Calculated properties

Formula & Space group & Case & Functional & Remark & Result \\
\hline
Ti3Sn2O10 & Cmm2 & Mo_Ti & the study of a defect in HSE06 (with r2SCAN's lattice and size correction) & - & donor level below the CBM (HSE06) 0.49 eV; deepest defect energy level above the VBM or below the CBM, whichever is closer (DFT-HSE06) 1.23 eV \\
CdGa2SnAs4 & I-42m & Ta on Sn's site & the study of a defect in HSE06 (with r2SCAN+rVV10's lattice and size correction) & - & donor level below the CBM (HSE06) 0.19 eV; deepest defect energy level above the VBM or below the CBM, whichever is closer (DFT-HSE06) 0.19 eV \\
chalcopyrite ZnGeSb2 & - & Bi_Zn & a hydrogen-like model (on r2SCAN's band mass) & a hydrogen-like estimate & donor level below the CBM (HSE06) 0.00 eV; deepest defect energy level above the VBM or below the CBM, whichever is closer (DFT-HSE06) 0.00 eV \\
Be2PoTe & I-42d & interstitial H & the study of a defect in HSE06 (with r2SCAN's lattice and size correction) & - & donor level below the CBM (HSE06) 1.87 eV; HSE06 acceptor ionisation energy of the defect, measured from the top of the valence band 0.50 eV; deepest defect energy level above the VBM or below the CBM, whichever is closer (DFT-HSE06) 0.50 eV; H⁺ interstitial formation energy at the valence band edge with respect to gas-phase H2 (HSE06 hybrid functional) 1.69 eV \\
LiF & P63/mmc & Mg on Li's site & the study of a defect in HSE06 (on r2SCAN's structures) & - & donor level below the CBM (HSE06) 1.25 eV; HSE06 acceptor ionisation energy of the defect, measured from the top of the valence band 10.27 eV; deepest defect energy level above the VBM or below the CBM, whichever is closer (DFT-HSE06) 1.25 eV \\
GaNb(PO4)2(SO4) & Cc & Mn_Ga & the study of a defect in HSE06 (with r2SCAN's lattice and size correction) & - & donor level below the CBM (HSE06) 3.45 eV; HSE06 acceptor ionisation energy of the defect, measured from the top of the valence band 3.49 eV \\
Cd2OS & I-42d & Sb_Cd & a hydrogen-like model (on r2SCAN's band mass) & a hydrogen-like estimate & donor level below the CBM (HSE06) 0.01 eV \\
Be2C & Fm-3m & H_i & the study of a defect in HSE06 (with r2SCAN+rVV10's lattice and size correction) & - & donor level below the CBM (HSE06) 0.44 eV; HSE06 acceptor ionisation energy of the defect, measured from the top of the valence band 1.48 eV; deepest defect energy level above the VBM or below the CBM, whichever is closer (DFT-HSE06) 0.44 eV; H⁺ interstitial formation energy at the valence band edge with respect to gas-phase H2 (HSE06 hybrid functional) 2.19 eV \\